DFT results

r2SCAN meta-GGA run on Sc₅Si₃ (No. 193), Ga at infinite dilution (remark: it replaces Si; with a chemical potential of -2.16 eV for the replaced atom) finished: solution energy E_sol (elemental solute reference) = -1.60 eV
r2SCAN meta-GGA run on Mo₂C (molybdenum hemicarbide) (No. 60), dilute point defect Ta_Mo (remark: with a chemical potential of -0.08 eV for the replaced atom) finished: solution energy E_sol (elemental solute reference) = -0.97 eV